First-principles data

r2SCAN+rVV10 with HSE06 band edges run on TiO2 (112) (I4_1/amd)/MgIn2S4 (100) heterostructure finished: valence band offset ΔE_v (positive if lower in the substrate) = -1.28 eV, conduction band offset ΔE_c (positive if lower in the substrate) = -0.41 eV